Q: What does r2SCAN+U give for Ca3Mn2Si4O14 (C2/c)?
A: The onset of opposite-spin states below the top of the valence band is 0.67 eV and the energy separation between the spin-up and spin-down conduction band minima is 1.45 eV.